Simulation summary

When LaMoN3 (Pmc2_1, #26) is calculated with PBEsol (remark: doubtful: it relaxed to a cell whose proportions differ from the given one's by over 8%), the unit cell volume (Z = 2) is 127.8 Å³.
We ran r2SCAN on skippenite (Bi2TeSe2) (R-3m) and found that its conventional cell volume (hexagonal axes) is 483.6 Å³ and its number of atoms in the cell is 15.
When La3Mg5Ag2 (P4/mbm) is calculated with r2SCAN, the unit cell volume is 534.4 Å³ and the number of formula units Z is 2.
When Mo3(P2O7)2 (P-1) is calculated with r2SCAN+U, the volume of the unit cell (Z = 1) is 273.2 Å³.
When In2Ga3Sb5 (R3m) is calculated with LDA, the unit-cell volume (hexagonal axes, 30 atoms) is 905.1 Å³.
When CdSn2ZnO4 (Pm) is calculated with MACE-MPA-0 (machine-learned potential), the conventional cell volume (8 atoms) is 128.3 Å³.
We ran MACE-MPA-0 (machine-learned potential) on ZnIn2SnO6 (P-6m2, #187) and found that its unit cell volume (10 atoms) is 131.9 Å³.
When B2 RuSi is calculated with r2SCAN, the volume of the conventional unit cell (Z = 1) is 24.72 Å³.
When Mn2Mo3O8 (P3m1, #156) is calculated with r2SCAN, the cell volume is 149.4 Å³ and the number of atoms in the cell is 13.
We ran HSE12s on Ta2P3 (P-6m2, #187) and found that its unit cell volume is 83.47 Å³ and its number of atoms in the cell is 5.
We ran r2SCAN+rVV10 on K6Po2Te (P-62m, #189) and found that its volume of the unit cell (9 atoms) is 374.0 Å³ and its volume per atom is 41.56 Å³.
We ran PET-MAD-S 1.6 (machine-learned potential) on PdIn2 (I4/mcm, #140) and found that its unit cell volume (Z = 4) is 244.8 Å³.
We ran rev-vdW-DF2 on Bi4Te5S (Cm, #8) and found that its unit-cell volume is 670.4 Å³ and its number of formula units Z is 2.
We ran PET-OMAD-S+D3(BJ) (machine-learned potential) on GaAlN2 (P3m1, #156) and found that its cell volume is 42.96 Å³, its number of formula units Z is 1 and its volume per atom is 10.74 Å³.
We ran PBEsol on CaGa5 (P-6m2, #187) and found that its cell volume (6 atoms) is 122.3 Å³.
We ran r2SCAN+rVV10 on C11H17N3O3 (Pc) and found that its cell volume (68 atoms) is 539.2 Å³.